Computed values

trigonal Al2O6W in #150 | DFT-r2SCAN | total spin moment: 0.00 μB per formula unit
Li6Tl2P in Cmmm | DFT-r2SCAN | total magnetic moment: 0.00 μB/formula unit